K<sub>2</sub>TlInCl<sub>8</sub> [I-4]; DFT-PBEsol; ε(0) 8.3
Li<sub>2</sub>GeN<sub>2</sub> [P2<sub>1</sub>/c]; r2SCANh; ε(0) 26.0
BaPd(SO4)2 [C2/m]; DFT-r2SCAN; ε(0) 6.7
ordered Mg<sub>0.5</sub>Zn<sub>0.5</sub>InF<sub>3</sub> [Fm-3m]; DFT-PBEsol (remark: doubtful: two programs disagree under PBEsol); ε(0) 78.5
Co<sub>2</sub>ScSnO<sub>6</sub> [R3]; r2SCAN+U and HSE06; ε(0) 12.6
Ca<sub>2</sub>GeTe<sub>2</sub>F<sub>2</sub> [P-4m2]; DFT-PBEsol; ε(0) 17.9
TlPF<sub>4</sub> [C2]; DFT-PBEsol; ε(0) 18.0
LaCuS2 [P3m1], at 2 GPa; DFT-PBEsol; ε(0) 15.1
Cd3BeS4 [P-43m]; DFT-r2SCAN; ε(0) 9.0
CaNbNO2 [P4mm]; DFT-r2SCAN; ε(0) 18.4
MnPt<sub>3</sub>O<sub>8</sub> [R-3m]; r2SCAN+rVV10 and HSE06; ε(0) 10.5
AuBrF6 [P21]; r2SCAN and r2SCAN+rVV10; ε(0) 4.6
ZnW<sub>2</sub>O<sub>6</sub> [Cc]; r2SCAN+U and PBEsol+U; ε(0) 32.1
LiCdPS<sub>4</sub> [I-4]; DFT-PBEsol; ε(0) 8.4
ordered Mg<sub>0.5</sub>Hg<sub>0.5</sub>O [R-3m]; PBEsol+D3(BJ); ε(0) 8.7
Y<sub>2</sub>InSbO<sub>7</sub> [Ama2], on the lattice of Y2InBiO7; DFT-r2SCAN; ε(0) 20.0
ordered ZnGe<sub>0.5</sub>Si<sub>0.5</sub>N<sub>2</sub> [I-4]; DFT-r2SCAN; ε(0) 9.6
wolframite-type ScTaO<sub>4</sub>, -1% uniaxial strain along [010]; DFT-PBEsol; ε(0) 23.7
AlGaSSe<sub>2</sub> [Cc]; DFT-r2SCAN; ε(0) 7.1
Zn<sub>2</sub>Ga<sub>3</sub>ScO<sub>8</sub> [R-3m], on the lattice of Zn2Ga3AlO8; DFT-PBEsol; ε(0) 11.3
La<sub>3</sub>YS<sub>6</sub> [P3m1], -1.5% biaxial strain in the (11-20) plane, other dimensions held; DFT-PBEsol; ε(0) 18.4
ThV<sub>2</sub>O<sub>7</sub>·2H<sub>2</sub>O [P-1]; DFT-r2SCAN; ε(0) 11.1
Na<sub>3</sub>AuO<sub>2</sub> [P4<sub>2</sub>/mnm]; DFT-r2SCAN; ε(0) 7.1
tetragonal BaO2 [I4/mmm]; HSEsol; ε(0) 14.0; vs lab value: static permittivity = 10.7 (C11, at 2 MHz)
NaSr<sub>3</sub>Be<sub>3</sub>(BO<sub>3</sub>)<sub>3</sub>F<sub>4</sub> [R3m]; DFT-r2SCAN; ε(0) 8.2
InHOSe [P2<sub>1</sub>/m]; DFT-PBEsol (remark: doubtful); ε(0) 11.0
Ac4Se3SBr4 [I-42m]; DFT-r2SCAN; ε(0) 12.9
ZnGa<sub>2</sub>TeS<sub>3</sub> [P1]; DFT-r2SCAN; ε(0) 9.6
CsNaOsO4 [I-4]; DFT-PBEsol (remark: doubtful); ε(0) 4.8
MgGa<sub>2</sub>Se<sub>2</sub>Te<sub>2</sub> [C2]; DFT-PBEsol; ε(0) 11.1
AgCrP<sub>2</sub>S<sub>6</sub> [P2/c]; r2SCAN+rVV10 and PBEsol+U; ε(0) 11.7
Rb<sub>3</sub>Ag<sub>3</sub>Sb<sub>2</sub> [R-3m]; DFT-r2SCAN; ε(0) 11.5